Computed values

rhombohedral NiSO₃·6H₂O [No. 146]
functional: r²SCAN+U+rVV10
G: 10.8 GPa
modulus of elasticity: 29.8 GPa
Poisson's coefficient ν: 0.38
volumetric mass density: 2.08 g/cm^3
bulk modulus under hydrostatic loading: 35.5 GPa
universal anisotropy index (5G_V/G_R + K_V/K_R − 6): 1.2
experimental value: density 2.027 g/cm³ (hexagonal, flotation)

rhombohedral NpOBr [No. 166]
functional: r²SCAN+rVV10 shifted to the HSE06 gap
n_o(589 nm): 2.53
real part of the refractive index for E ∥ c at 589 nm: 2.26

I4̄2d AgAlSe₂(101)/I4̄2d CuInSe₂(101) interface
functional: r²SCAN+rVV10
work of separation: 1.13 J/m^2
shortest interatomic distance across the interface: 2.40 angstrom
interfacial dipole shift: 0.10 eV

Ti4AgAl5 [P4/mmm], (110) surface, 8.0 Å film
functional: r2SCAN
average nearest-neighbor distance: 2.763 angstrom
z_max − z_min of the slab's atomic positions: 6.343 angstrom
separation of the closest pair of atoms: 2.745 angstrom

W2Fe5SiB2 [P4/mbm], neutral W vacancy, W-rich
functional: r2SCAN
energy of formation with atoms fixed at their unrelaxed positions: 3.14 eV
net magnetic moment change Δμ: 0.0 μB

Cd7S5SeTe [R3m], at 6 GPa
functional: TM
electronic density of states near the Fermi level (within about 0.4 eV): 0.095 states/eV per atom

tetragonal Li₂GaH₅ [No. 141]
functional: HSE06
calculated band gap: 4.62 eV

monoclinic Rb₂Mn(HPO₄)(H₂PO₄)F₂ [No. 4]
functional: r²SCAN+U
Mn-site V_zz: -3.10 ×10²¹ V/m²
quadrupole asymmetry parameter for manganese: 0.50
magnitude of the Mn quadrupole coupling constant: 24.7 MHz
position of the highest-frequency peak in the manganese NQR spectrum: 7.10 MHz

trigonal lanthanum yttrium oxide [No. 164], 5 GPa
functional: r2SCAN
min. optical phonon freq. at Γ (imag. as negative): 81.98 cm^-1
average lattice thermal conductivity at 300 K: 5.189 W/(m·K)
κ_lat ⊥ c at 300 K: 5.178 W/(m·K)
c-axis lattice thermal conductivity at 300 K: 5.211 W/(m·K)
directionally averaged lattice thermal conductivity at 300 K without isotope scattering: 5.191 W/(m·K)

hexagonal CsTlSc₂S₄ [No. 187]
functional: r2SCAN
cesium 5p occupation number per atom: 5.9
occupied Cs 5p band center relative to the valence band maximum: -9.07 eV
thallium 6s occupation number per atom: 1.8
occupied Tl 6s band center relative to the valence band maximum: -4.46 eV
thallium 6p occupation number per atom: 0.9
scandium 3d occupation number per atom: 1.6

monoclinic Sn₂WMo₂S₁₀ [No. 8]
functional: r²SCAN+D3(BJ)
mean atomic volume: 20.0 Å^3/atom

Ba2Pd4Bi3As [P-4m2]
functional: r²SCAN+rVV10
Ba-site V_zz: -0.76 ×10²¹ V/m²
quadrupole asymmetry parameter for barium: 0.18
magnitude of the Ba quadrupole coupling constant: 4.34 MHz
position of the highest-frequency peak in the barium NQR spectrum: 2.18 MHz
As-site V_zz: -10.9 ×10²¹ V/m²
quadrupole asymmetry parameter for arsenic: 0.00

orthorhombic MgCuAl [No. 69]
functional: r2SCAN
copper 3d occupation number per atom: 9.8
mean energy of the filled copper 3d states measured from the Fermi level: -3.95 eV
aluminum 3p occupation number per atom: 2.9
mean energy of the filled aluminum 3p states measured from the Fermi level: -3.49 eV

CoAl [P213]
functional: WC
formation energy from the elements: -0.45 eV per atom
experimental value: CoAl (CsCl type, Pm-3m): formation enthalpy -26.4 kcal/mol, or -0.572 eV/atom

monoclinic Li₇VAs₄ [No. 15]
functional: r²SCAN shifted to the HSE06 gap
calculated absorption onset relative to the band gap: 0.18 eV
optical absorption edge at 10 μm⁻¹ (direct transitions only): 2.01 eV
coefficient of direct absorption for 589 nm light: 19 per μm
ideal PCE at 0.5 μm absorber thickness (direct transitions only): 22.9 %

rhombohedral SrThCl₆ [No. 148]
functional: HSE06
min. optical phonon freq. at Γ (imag. as negative): 53.28 cm^-1

monoclinic Ti₄GaSn [No. 12]
functional: PET-OMAD-S (machine-learned potential)
formation energy from the elements: -0.37 eV per atom

orthorhombic SrMgPt [No. 62]
functional: r2SCAN
vibrational Helmholtz free energy at 50 K: 23 meV per atom
vibrational Helmholtz free energy at 100 K: 18 meV per atom
vibrational Helmholtz free energy at 200 K: -8 meV per atom
vibrational Helmholtz free energy at 298 K: -44 meV per atom
vibrational Helmholtz free energy at 600 K: -200 meV per atom
vibrational Helmholtz free energy at 1000 K: -466 meV per atom

hexagonal Gd2O3 [P-3m1]
functional: r²SCAN shifted to the HSE06 gap
long-wavelength limit of the optical refractive index n_∞: 2.03
ion-clamped dielectric constant: 4.13
index of refraction at 589 nm: 2.07
long-wavelength birefringence: 0.038
optical anisotropy Δn (589 nm): 0.039
Abbe number (ν_d): 43
experimental value: Gd2O3 (cubic, Ia-3): refractive index 1.96 (single crystal, at 589 nm, 298 K); Gd2O3 (phase not stated): electronic permittivity 4.4 (from n squared)

tetragonal TaMoN (101) surface [No. 129], outermost layer Ta, subsurface MoN
functional: r2SCAN
scalar surface stress ½ Tr f (positive if tensile): 1.7 N/m

monoclinic CaAg₁₁Al [No. 12]
functional: r2SCAN
mean atomic volume: 18.7 Å^3/atom

tetragonal Ba₄BiAsO [No. 107]
functional: r²SCAN+SOC
remark: The undoped crystal's own electrons and holes change the coefficient by 10 μV/K or more up to 10¹⁸ per cm³ at 600 K and up to 10¹⁹ at 900 K, and the second set's often at heavier doping and lower temperature too. Those values hang on the gap, and on giving electrons and holes the same relaxation time. r2SCAN usually makes a gap too narrow. HSE06 gives these bands a gap of 0.70 eV
Seebeck coefficient at zero doping and T = 300 K: -25 μV K⁻¹
Seebeck coefficient at zero doping and T = 600 K: -34 μV K⁻¹
Seebeck coefficient at zero doping and T = 900 K: -45 μV K⁻¹

GaAl3N4 [Pm]
functional: G0W0 from r²SCAN, with spin-orbit coupling where it matters, averaged at 300 K, over all directions
G₀W₀ mean hole effective mass m_h*: 1.71 m_e

TiNbZn2 [P4/mmm], -2% uniaxial strain along [100]
functional: r2SCAN
remark: without LO-TO splitting
maximum zone-center phonon frequency (no LO-TO splitting): 299 cm^-1